We ran r2SCAN meta-GGA on monoclinic SnIn10S14 (#6) and found that its electron effective mass along b is 0.43 m0, its effective mass of electrons at an angle of 5° to the crystallographic c axis is 0.52 m0 and its me* (5° from a*) is 0.84 m0.

When triclinic C16H10ClNO2 (#2) is calculated with r2SCAN+rVV10, the electron effective mass me* at 4° from a is 6.1 m0 and the electron m* at 13° relative to the a–b plane normal is 10 m0.

We ran r2SCAN+rVV10 on BaAg2SiTe2Se2 (C2) and found that its electron effective mass along b is 0.36 m0, its electron m* at 10° relative to the a–b plane normal is 0.44 m0 and its electron effective mass me* at 10° from a is 0.54 m0.

When K2Na2P4O12·2H2O (P-1) is calculated with r2SCAN meta-GGA, the electron m* at 7° relative to the a–b plane normal is 0.57 m0 and the electron effective mass perpendicular to that direction is 0.53 m0.

We ran r2SCAN meta-GGA on Na2W4O13 (C2/m) and found that its electron effective mass along b is 0.31 m0 and its me* along c is 1.6 m0.

When monoclinic Zr2MgNa2Se6 (#12) is calculated with r2SCAN+rVV10, the electron effective mass along b is 0.40 m0, the effective mass of electrons at an angle of 10° to [101] is 0.80 m0 and the effective mass of electrons at an angle of 5° to [10−1] is 3.0 m0.

When monoclinic KCsCl6 (#10) is calculated with r2SCAN+rVV10, the effective mass of electrons at an angle of 13° to [101] is 0.82 m0, the electron effective mass along b is 13 m0 and the effective mass of electrons at an angle of 12° to [10−1] is 15 m0.

When monoclinic C12H10Li2O6 (#15) is calculated with r2SCAN+rVV10, the effective mass of electrons at an angle of 20° to the crystallographic c axis is 2.0 m0, the effective mass of electrons at an angle of 4° to [101] is 2.8 m0 and the electron effective mass along b is 5.0 m0.